Simulation summary

Within r2SCAN meta-GGA, Ba2La3Ti3NbO15 in No. 158 is found to have an electrons per atom (filled shells, Ti 3d) of 2.0, a band centre from the valence band top (filled shells, Ti 3d) of -2.77 eV, an electrons per atom (filled shells, Nb 4d) of 2.6, a band centre from the valence band top (filled shells, Nb 4d) of -3.37 eV, an electrons per atom (filled shells, O 2p) of 4.9 and a band centre from the valence band top (filled shells, O 2p) of -1.88 eV. Within r2SCAN+U, BiCuF5 in No. 15 is found to have an electrons per atom (filled shells, Bi 6s) of 1.9, a band centre from the valence band top (filled shells, Bi 6s) of -7.17 eV, an electrons per atom (filled shells, Bi 6p) of 0.9, a band centre from the valence band top (filled shells, Bi 6p) of -4.23 eV, an electrons per atom (filled shells, Cu 3d) of 9.1 and a band centre from the valence band top (filled shells, Cu 3d) of -2.77 eV. Within r2SCAN+rVV10, Tl4SeClF in P21/m is found to have an electrons per atom (filled shells, Tl 6s) of 1.8, a band centre from the valence band top (filled shells, Tl 6s) of -4.59 eV, an electrons per atom (filled shells, Tl 6p) of 0.8, a band centre from the valence band top (filled shells, Tl 6p) of -3.39 eV, an electrons per atom (filled shells, Se 4p) of 4.5 and a band centre from the valence band top (filled shells, Se 4p) of -1.60 eV. tetragonal tungsten bronze K2LaTa5O15 was studied in r2SCAN meta-GGA, where its electrons per atom (filled shells, Ta 5d) equals 2.3, its band centre from the valence band top (filled shells, Ta 5d) equals -3.87 eV, its electrons per atom (filled shells, O 2p) equals 4.9 and its band centre from the valence band top (filled shells, O 2p) equals -2.40 eV.